r2SCAN gives Lu₄TeS₅ [Pm, No. 6] a me* of 0.65 m0.

r2SCAN predicts that ReY₃O₈ [P2₁/c, No. 14] has a me* of 2.60 m0.

r2SCAN+U+rVV10 gives Co₂BiTlCl₈ [R3̄, No. 148] a me* of 11.00 m0.

r2SCAN+rVV10 gives CdC₅ONH₅Cl₂ [C2/c, No. 15] a me* of 4.40 m0.

r2SCAN gives CsAcMo2O8 [P-3m1] a me* of 2.10 m0.

r2SCAN gives Cs2TlCa2F7 [I4/mmm] a me* of 0.82 m0.

r2SCAN predicts that Ba4YCuW2O12 [P4/mmm] has a me* of 0.71 m0.

TASK gives Ba₃Te₂O₉ [R3̄m, No. 166] a me* of 0.36 m0.

r2SCAN+U predicts that WCaSbO₆ [C2/c, No. 15] has a me* of 3.20 m0.

HSE06 predicts that CaAl2Te4 [I422] (+2% biaxial strain in the (110) plane) has a me* of 0.29 m0.

r2SCAN+U+rVV10 gives V₃IBr₇ [Cm, No. 8] a me* of 6.40 m0.

PBEsol predicts that zirconium orthogermanate [Cmmm, No. 65] has a me* of 0.37 m0.

MS0 gives magnesium metasilicate [R32, No. 155] a me* of 0.38 m0.

N12 gives Mg₆S₅ [C2/m, No. 12] a me* of 0.30 m0.

r2SCAN+U+rVV10 gives NaCdMnCl5 [C2/c] a me* of 0.52 m0.

mBEEF gives NbTl₂FrSe₄ [I4̄2m, No. 121] (remark: doubtful) a me* of 1.57 m0.